First-principles data

## Ag<sub>2</sub>LiF<sub>6</sub> (Pc, monoclinic)
HSEsol results
remark: the magnetic order is undecided
total magnetic moment per formula unit: 0.00 μB

## HfEuP<sub>2</sub> (R-3m, rhombohedral)
r2SCAN meta-GGA results
magnetic moment per formula unit: 0.00 μB

## Ti<sub>12</sub>Sr<sub>16</sub>O<sub>39</sub> (P1, triclinic)
r²SCAN+U results
total magnetic moment per formula unit: 0.68 μB

## YSi<sub>2</sub> (P6/mmm, hexagonal)
r2SCAN meta-GGA results
total magnetic moment: 0.00 μB per formula unit